{"compound": "C1b RhMnSb", "method": "LAK", "cell volume V [Å³]": 239.6, "number of atoms in the cell": 12, "volume per atom [Å³]": 19.97}
{"compound": "TaCu₅AgRh", "space_group": "P4/mmm", "method": "r²SCAN", "remark": "doubtful: the cells may differ in a second way, such as a distortion that only some of them made, so their differences needn't come from the stated change", "cell volume V (8 atoms) [Å³]": 107.6}
{"compound": "W₂HfO₈", "space_group": "P3̄m1", "method": "r2SCANh", "cell volume V (Z = 1) [Å³]": 182.3}
{"compound": "LaSrSe₂", "space_group": "P4/mmm", "method": "r2SCAN+rVV10", "cell volume V [Å³]": 115.8, "number of formula units Z": 1}
{"compound": "VMn3N", "space_group": "Pm-3m", "method": "GGA-PBE", "cell volume V (5 atoms) [Å³]": 51.82}
{"compound": "SnAgCa₄N₂", "space_group": "Amm2", "method": "MACE-MPA-0 (machine-learned potential)", "cell volume V (Z = 2) [Å³]": 342.8}
{"compound": "Ni₂PdIrSi₂", "space_group": "P4mm", "method": "HSE", "cell volume V [Å³]": 73.29, "number of formula units Z": 1}
{"compound": "ZnCu₂CdBa", "space_group": "F222", "method": "HSE", "cell volume V [Å³]": 454.6, "number of formula units Z": 4}
{"compound": "Al₂InNSb₂", "space_group": "Cm", "method": "r²SCAN", "cell volume V [Å³]": 275.1, "number of formula units Z": 2, "volume per atom [Å³]": 22.93}
{"compound": "Zn₃CuO₄", "space_group": "P3m1", "method": "MACE-MPA-0 (machine-learned potential)", "cell volume V [Å³]": 98.18, "number of atoms in the cell": 8, "volume per atom [Å³]": 12.27}
{"compound": "Al₃NiCo₂", "space_group": "P4/mmm", "method": "HISS", "cell volume V [Å³]": 66.99, "number of formula units Z": 1}
{"compound": "LaIrAg", "space_group": "Imma", "method": "HSE", "cell volume V (Z = 4) [Å³]": 245.3}
{"compound": "InPtSi", "space_group": "P4/nmm", "method": "r²SCAN", "cell volume V [Å³]": 112.1, "number of atoms in the cell": 6}
{"compound": "Cu₄Pt₅Ti", "space_group": "Cmmm", "method": "r²SCAN", "cell volume V [Å³]": 274.0, "number of atoms in the cell": 20}
{"compound": "WTa₂HfO₁₀", "space_group": "P4mm", "method": "HSE", "cell volume V (14 atoms) [Å³]": 202.1, "volume per atom [Å³]": 14.43}
{"compound": "ZrSnBi", "space_group": "P4/nmm", "method": "r2SCAN+rVV10", "cell volume V (Z = 2) [Å³]": 148.5, "volume per atom [Å³]": 24.75}
{"compound": "Heusler AlCo₂V", "method": "DFT-LDA", "cell volume V [Å³]": 177.7, "number of atoms in the cell": 16}
{"compound": "Sn₂SrSe₃", "space_group": "Immm", "method": "r2SCAN+rVV10", "cell volume V [Å³]": 339.4, "number of formula units Z": 2}
{"compound": "Pb₃Pt₄Si₃", "space_group": "P6̄m2", "method": "GGA-PBE", "cell volume V (Z = 1) [Å³]": 224.7}
{"compound": "BeMg3TeS3", "space_group": "Amm2", "method": "GGA-PBEsol", "cell volume V [Å³]": 360.6, "number of atoms in the cell": 16}
{"compound": "InAlB2P4", "space_group": "Pmm2", "method": "GAM", "cell volume V [Å³]": 133.5, "number of formula units Z": 1, "volume per atom [Å³]": 16.69}
{"compound": "SnPbBr₆", "space_group": "R3", "method": "PET-OMat-S+D3(BJ) (machine-learned potential)", "cell volume V (hexagonal axes, 24 atoms) [Å³]": 817.7}
{"compound": "Cr₄CdMgSe₈", "space_group": "F4̄3m", "method": "r²SCAN", "cell volume V [Å³]": 1248, "number of formula units Z": 4}
{"compound": "Ti₃MgBi₂Sr₂O₁₂", "space_group": "C2", "method": "r²SCAN", "cell volume V (40 atoms) [Å³]": 493.2}